r²SCAN run on AuPd3Sc4 (R-3m, rhombohedral) finished: electronic density of states at the Fermi level N(EF) = 0.62 per eV per atom
r²SCAN run on Al3TiHf12 (P4/mmm, tetragonal) finished: electronic density of states at the Fermi level N(EF) = 0.94 per eV per atom
r²SCAN run on Co3Ca3N5 (P-1, triclinic) finished: electronic density of states at the Fermi level N(EF) = 0.20 per eV per atom
r²SCAN run on Pt2YGeSi (P4/nmm, tetragonal) finished: electronic density of states at the Fermi level N(EF) = 0.49 per eV per atom
r²SCAN run on Y6Pd2Al (Immm) finished: electronic density of states at the Fermi level N(EF) = 0.72 per eV per atom
r²SCAN run on MgLa7 (Fm-3m, cubic) finished: electronic density of states at the Fermi level N(EF) = 1.00 per eV per atom
r²SCAN run on Bi2IrSc5 (Pnma, orthorhombic) finished: electronic density of states at the Fermi level N(EF) = 0.64 per eV per atom
r²SCAN run on ReUB4 (Pbam, orthorhombic) finished: electronic density of states at the Fermi level N(EF) = 0.37 per eV per atom
r²SCAN run on AlZnYCa (P4mm, tetragonal) finished: electronic density of states at the Fermi level N(EF) = 0.46 per eV per atom
r²SCAN run on Cd2Au2AgMgY3 (Amm2, orthorhombic) finished: electronic density of states at the Fermi level N(EF) = 0.72 per eV per atom
r2SCAN+rVV10 run on Ba2AuBi2 (C2/m) finished: electronic density of states at the Fermi level N(EF) = 0.074 per eV per atom
r²SCAN run on Pd12SiBi3 (P4/mmm) finished: electronic density of states at the Fermi level N(EF) = 0.69 per eV per atom